First-principles data

DFT-LDA gives CuAu-ordered GaAlN2 a unit cell volume of 43.57 Å³ and a number of formula units Z of 1.

PET-MAD-S 1.6 (machine-learned potential) predicts that ordered Si0.5Ge0.5 (space group R-3m) has a unit cell volume (hexagonal axes) of 256.8 Å³ and a number of atoms in the cell of 12.

PET-MAD-S 1.6 (machine-learned potential) gives CsBrF6 (space group R-3) a unit cell volume (hexagonal axes, 24 atoms) of 426.6 Å³ and a volume per atom of 17.77 Å³.

MACE-MPA-0 (machine-learned potential) gives In3Au3Ti2 (space group Amm2) a volume of the unit cell (Z = 2) of 301.7 Å³.